Simulation summary

We ran r²SCAN on Ca2Ir2Al3 (C2/m) and found that its reflectance at 450 nm is 43 %, its reflectance at 550 nm is 47 %, its reflectance at 633 nm is 51 % and its reflectance at 650 nm is 53 %.
We ran r²SCAN on MgHf2Mo (P4/mmm) and found that its reflectance at 450 nm is 47 %, its reflectance at 550 nm is 48 %, its reflectance at 633 nm is 53 % and its reflectance at 650 nm is 54 %.
When Ta2Ni9Ga (P4/mmm) is calculated with r²SCAN, the reflectance at 450 nm is 61 %, the reflectance at 550 nm is 61 %, the reflectance at 633 nm is 59 % and the reflectance at 650 nm is 59 %.
We ran r2SCAN+rVV10 on Ba2Ag3BiSb4 (P-4m2) and found that its reflectance at 450 nm is 50 %, its reflectance at 550 nm is 52 %, its reflectance at 633 nm is 49 % and its reflectance at 650 nm is 48 %.
We ran r²SCAN on La2RhIrAl4 (Amm2) and found that its reflectance at 450 nm is 48 %, its reflectance at 550 nm is 52 %, its reflectance at 633 nm is 54 % and its reflectance at 650 nm is 55 %.
When Sc4Mg5Zr (P4/mmm) is calculated with r²SCAN, the reflectance at 450 nm is 58 %, the reflectance at 550 nm is 61 %, the reflectance at 633 nm is 57 % and the reflectance at 650 nm is 57 %.
We ran r²SCAN on Ca2Ni3Ge2 (C2/m) and found that its reflectance at 450 nm is 43 %, its reflectance at 550 nm is 47 %, its reflectance at 633 nm is 50 % and its reflectance at 650 nm is 51 %.
When CaLaPd2P2 (P-3m1) is calculated with r²SCAN, the reflectance at 450 nm is 38 %, the reflectance at 550 nm is 35 %, the reflectance at 633 nm is 39 % and the reflectance at 650 nm is 40 %.
When Mg6Ir5Zn (Cmmm) is calculated with r²SCAN, the reflectance at 450 nm is 59 %, the reflectance at 550 nm is 64 %, the reflectance at 633 nm is 67 % and the reflectance at 650 nm is 67 %.
When CaAg3Al5 (Cmcm) is calculated with r²SCAN, the reflectance at 450 nm is 65 %, the reflectance at 550 nm is 63 %, the reflectance at 633 nm is 64 % and the reflectance at 650 nm is 64 %.
We ran r²SCAN on D024 TiPt3 (P63/mmc) and found that its reflectance at 450 nm is 68 %, its reflectance at 550 nm is 60 %, its reflectance at 633 nm is 60 % and its reflectance at 650 nm is 60 %.
When Ti6TaIn (R-3m) is calculated with r²SCAN, the reflectance at 450 nm is 47 %, the reflectance at 550 nm is 48 %, the reflectance at 633 nm is 51 % and the reflectance at 650 nm is 51 %.
We ran r²SCAN on MnPt6In (P4/mmm) and found that its reflectance at 450 nm is 65 %, its reflectance at 550 nm is 59 %, its reflectance at 633 nm is 59 % and its reflectance at 650 nm is 59 %.
We ran r2SCAN+rVV10 on NbTe3 (Cmcm) and found that its reflectance at 450 nm is 48 %, its reflectance at 550 nm is 48 %, its reflectance at 633 nm is 45 % and its reflectance at 650 nm is 44 %.
We ran r²SCAN on AgGa5 (P4/mmm) and found that its reflectance at 450 nm is 91 %, its reflectance at 550 nm is 90 %, its reflectance at 633 nm is 89 % and its reflectance at 650 nm is 89 %.
When ScCoSi2 (Cmcm) is calculated with r²SCAN, the reflectance at 450 nm is 48 %, the reflectance at 550 nm is 46 %, the reflectance at 633 nm is 52 % and the reflectance at 650 nm is 54 %.
When SrCaLa2Rh (P4/mmm) is calculated with r²SCAN, the reflectance at 450 nm is 46 %, the reflectance at 550 nm is 56 %, the reflectance at 633 nm is 56 % and the reflectance at 650 nm is 55 %.
When Hf3Ga2Al2 (Immm) is calculated with r²SCAN, the reflectance at 450 nm is 48 %, the reflectance at 550 nm is 50 %, the reflectance at 633 nm is 49 % and the reflectance at 650 nm is 50 %.
When La2MgAl3 (R-3m) is calculated with r²SCAN, the reflectance at 450 nm is 63 %, the reflectance at 550 nm is 65 %, the reflectance at 633 nm is 60 % and the reflectance at 650 nm is 59 %.
When ZrMoCr4 (F-43m) is calculated with r²SCAN, the reflectance at 450 nm is 63 %, the reflectance at 550 nm is 64 %, the reflectance at 633 nm is 64 % and the reflectance at 650 nm is 64 %.
We ran r²SCAN on Ca3NiGe3 (C2/m) and found that its reflectance at 450 nm is 44 %, its reflectance at 550 nm is 42 %, its reflectance at 633 nm is 42 % and its reflectance at 650 nm is 41 %.
We ran r²SCAN on Y5RhIn2 (Pbam) and found that its reflectance at 450 nm is 41 %, its reflectance at 550 nm is 50 %, its reflectance at 633 nm is 55 % and its reflectance at 650 nm is 55 %.
When Li15Si4 (I-43d) is calculated with r²SCAN, the reflectance at 450 nm is 39 %, the reflectance at 550 nm is 43 %, the reflectance at 633 nm is 40 % and the reflectance at 650 nm is 40 %.
We ran r2SCAN+rVV10 on LaAuTe (P4/nmm) and found that its reflectance at 450 nm is 39 %, its reflectance at 550 nm is 47 %, its reflectance at 633 nm is 45 % and its reflectance at 650 nm is 46 %.
When La2Ag3Al5 (Ibam) is calculated with r²SCAN, the reflectance at 450 nm is 52 %, the reflectance at 550 nm is 51 %, the reflectance at 633 nm is 51 % and the reflectance at 650 nm is 50 %.
When Cu2GeSe4 (I-42m) is calculated with r²SCAN, the reflectance at 450 nm is 17 %, the reflectance at 550 nm is 18 %, the reflectance at 633 nm is 10 % and the reflectance at 650 nm is 8 %.
We ran r²SCAN on Sc2Pd4GeSi (Amm2) and found that its reflectance at 450 nm is 48 %, its reflectance at 550 nm is 50 %, its reflectance at 633 nm is 49 % and its reflectance at 650 nm is 49 %.
When Ba4Ta3VO12 (Im-3m) is calculated with r2SCAN+U, the reflectance at 450 nm is 7 %, the reflectance at 550 nm is 6 %, the reflectance at 633 nm is 57 % and the reflectance at 650 nm is 60 %.
We ran r²SCAN on PdCuAu2 (Fm-3m) and found that its reflectance at 450 nm is 52 %, its reflectance at 550 nm is 60 %, its reflectance at 633 nm is 64 % and its reflectance at 650 nm is 64 %.
When Sr3Pt4Si2 (C2/m) is calculated with r²SCAN, the reflectance at 450 nm is 44 %, the reflectance at 550 nm is 48 %, the reflectance at 633 nm is 46 % and the reflectance at 650 nm is 47 %.
We ran r²SCAN on Cu3HfS4 (Amm2) and found that its reflectance at 450 nm is 35 %, its reflectance at 550 nm is 33 %, its reflectance at 633 nm is 27 % and its reflectance at 650 nm is 26 %.
We ran r²SCAN on SrP3 (C2/m) and found that its reflectance at 450 nm is 37 %, its reflectance at 550 nm is 35 %, its reflectance at 633 nm is 34 % and its reflectance at 650 nm is 34 %.